{"compound": "C2H4LiO5P", "space_group": "P21/c", "system": "(001) surface, ending in H over LiO, from the bulk band edges", "method": "HSE06", "surface ionization potential [eV]": 8.1}